{"compound": "Hg1 Mg2 O3", "space_group": "C2/m", "method": "MACE-MPA-0+D3(BJ) (machine-learned potential)", "cell volume V (Z = 4) [Å³]": 269.3}
{"compound": "CaGaGe3", "space_group": "P21/m", "method": "DFT-r2SCAN", "unit cell volume [Å³]": 226.4, "number of formula units Z": 2}
{"compound": "Bi1 Ga1 Ge2", "space_group": "I-42d", "method": "r²SCAN+rVV10", "unit cell volume [Å³]": 433.6, "number of formula units Z": 4, "volume per atom [Å³]": 27.10}
{"compound": "Bi3 La4 Te1", "space_group": "P2/c", "method": "r²SCAN+rVV10", "cell volume V (16 atoms) [Å³]": 571.1}
{"compound": "Ga1 In1 S1 Se1", "space_group": "R3m", "method": "MACE-MPA-0+D3(BJ) (machine-learned potential)", "volume of the unit cell (hexagonal axes) [Å³]": 313.8, "number of formula units Z": 3}
{"compound": "B5 N6 Sb1", "space_group": "R32", "method": "PBE+D3(BJ)", "cell volume (hexagonal axes, Z = 3) [Å³]": 375.5, "volume per atom [Å³]": 10.43}
{"compound": "ThC (thorium monocarbide)", "space_group": "P6_3/mmc", "method": "DFT-r2SCAN", "unit cell volume (8 atoms) [Å³]": 153.0, "volume per atom [Å³]": 19.13}
{"compound": "CsAu4Ga4", "space_group": "I4/m", "method": "DFT-r2SCAN", "conventional cell volume [Å³]": 397.3, "number of atoms in the cell": 18}
{"compound": "NaBeF3 (sodium trifluoroberyllate)", "space_group": "C2/c", "method": "DFT-r2SCAN", "cell volume (40 atoms) [Å³]": 442.0}
{"compound": "Mg7 Sn1", "space_group": "Fm-3m", "method": "PET-MAD-S 1.6 (machine-learned potential)", "conventional cell volume [Å³]": 730.3, "number of atoms in the cell": 32}
{"compound": "EuMgAl3", "space_group": "F222", "method": "PET-OMat-S (machine-learned potential)", "unit-cell volume [Å³]": 451.7, "number of formula units Z": 4}
{"compound": "Cd1 Hg1 S1 Te1", "space_group": "P3m1", "method": "PBE+D4", "unit cell volume [Å³]": 120.7, "number of formula units Z": 1}
{"compound": "O4 Si1 Sn1", "space_group": "Cmmm", "method": "BLYP", "volume of the unit cell [Å³]": 128.9, "number of formula units Z": 2, "volume per atom [Å³]": 10.74}
{"compound": "Ga3 In3 P4 Sb2", "space_group": "Cm", "method": "MACE-MPA-0 (machine-learned potential)", "unit cell volume (Z = 2) [Å³]": 636.0, "volume per atom [Å³]": 26.50}
{"compound": "C12H16Br2N4NiO4", "space_group": "P2_1/c", "method": "r²SCAN+rVV10", "unit-cell volume (78 atoms) [Å³]": 803.4}
{"compound": "Cu1 Mg1 O2", "space_group": "Cmme", "method": "DFT-r2SCAN", "volume of the conventional unit cell (Z = 4) [Å³]": 150.7}
{"compound": "Ba2 Nb1 O6 Ti1", "space_group": "Fm-3m", "method": "DFT-r2SCAN", "volume of the unit cell [Å³]": 530.8, "number of formula units Z": 4, "volume per atom [Å³]": 13.27}
{"compound": "LiCrTiO4 (lithium chromium titanate)", "space_group": "Imma", "method": "DFT-r2SCAN", "unit cell volume (Z = 4) [Å³]": 285.6, "volume per atom [Å³]": 10.20}
{"compound": "Al6 Ni2 Ta1 Ti3", "space_group": "P2/m", "method": "DFT-PBEsol", "unit cell volume (12 atoms) [Å³]": 175.0}
{"compound": "hexagonal zirconium monoxide", "method": "DFT-HSE06", "volume of the conventional unit cell [Å³]": 76.14, "number of atoms in the cell": 6}
{"compound": "Ba1 Cu1 Lu1 Ni1 O5", "space_group": "P4mm", "method": "DFT (LDA)", "volume of the conventional unit cell (9 atoms) [Å³]": 102.9, "volume per atom [Å³]": 11.43}
{"compound": "Rh5 Si4", "space_group": "P2_1/m", "method": "DFT-r2SCAN", "unit cell volume (Z = 2) [Å³]": 246.4}
{"compound": "Al8 Ir1 Ni2 Pt1 Rh4", "space_group": "Imm2", "method": "DFT-PBEsol", "cell volume V (Z = 2) [Å³]": 420.8}
{"compound": "F3 Li1 Pb1", "space_group": "Amm2", "method": "DFT-r2SCAN", "unit-cell volume [Å³]": 122.4, "number of atoms in the cell": 10}